Computed values

Task: estimate the LDA result for Na2CsSbSe2S2 (Fmm2).
Answer: orientationally averaged effective hole mass (harmonic average) 1.802 m0

Q: What does r2SCAN give for NaKSi2O5 (P21/c)?
A: The first-neighbor distance r(Si–O) is 1.56 Å, the first-neighbor distance r(Na–O) is 2.25 Å and the first-neighbor distance r(K–O) is 2.76 Å.

Q: What does r2SCAN give for Bi2PrO4Cl (P4/mmm)?
A: The zz component of the Bi electric-field-gradient tensor in its principal axis system is -21.3 ×10²¹ V/m², the asymmetry parameter of the electric field gradient at Bi is 0.00, the magnitude of the Bi quadrupole coupling constant is 218 MHz, the highest Bi NQR frequency is 36.3 MHz, the zz component of the O electric-field-gradient tensor in its principal axis system is 7.65 ×10²¹ V/m² and the asymmetry parameter of the electric field gradient at O is 0.91.

Q: What does r2SCAN give for pyrite-type RhSe2?
A: The imaginary dielectric function ε_2 (interband only) at 3 eV is 17 and the imaginary dielectric function ε_2 (interband only) at 5 eV is 7.5.

Task: estimate the PBE result for K2ReH9 (P-62m).
Answer: cell parameter a 9.614 Å and unit-cell edge length c 5.611 Å
Measurements on it find a = 9.61, c = 5.51 Å (single crystal, X-ray diffraction).

Q: What does r²SCAN+rVV10 give for Ni2TaTe3 (P21/m)?
A: The number of electrons in occupied 5p states per Te atom is 4.3 and the E_F-referenced center of mass of the occupied Te 5p partial DOS is -3.48 eV.

Task: estimate the r²SCAN+rVV10 result for GaInZnTe2Se2 (C2).
Answer: electron mass parallel to the a-axis 0.18 m0, m_e* along b 0.24 m0 and m_e* (⊥ ab) 0.27 m0

Task: estimate the r2SCAN result for LaSr2SbO6 (P21/c) (at 300 K).
Answer: κ_L along a in a single 100 nm grain 1.8 W/(m K), intragranular κ_lat along the b axis (grain size 100 nm) 1.8 W/(m K) and κ_L along c in a single 100 nm grain 1.7 W/(m K)

Q: What does r2SCAN give for V_Sr^{×} in SrS3 (P-421m) (Sr-rich)?
A: The formation energy of the unrelaxed defect is 6.72 eV.

Task: estimate the r²SCAN+rVV10 with HSE06 band edges result for Se_i in ordered CdSe0.5S0.5 (P-4m2) (in the growth that favours it most).
Answer: defect formation energy E^f for a mid-gap Fermi level 1.62 eV

Q: What does r²SCAN with spin–orbit coupling give for Pb7SnTe8 (Fm-3m) (remark: The undoped crystal's own electrons and holes change the coefficient by 10 μV/K or more up to 10¹⁹ per cm³ at 300 K, up to 10¹⁹ at 600 K and up to 10²⁰ at 900 K, and the second set's often at heavier doping and lower temperature too. Those values, of which some even have their sign reversed, hang on the overlap, and on giving electrons and holes the same relaxation time. r2SCAN can close a real gap. HSE06 gives these bands no gap)?
A: The intrinsic charge-carrier density (n_i, 300 K) is 1.6e+18 per cm³, the intrinsic charge-carrier density (n_i, 600 K) is 6e+18 per cm³ and the intrinsic charge-carrier density (n_i, 900 K) is 1.9e+19 per cm³.

Task: estimate the r2SCAN result for Ag3Ca2Ba3 (Cmcm).
Answer: Ag–Ag nearest-neighbor distance 2.99 Å, first-neighbor distance r(Ca–Ag) 3.18 Å and first-neighbor distance r(Ba–Ag) 3.49 Å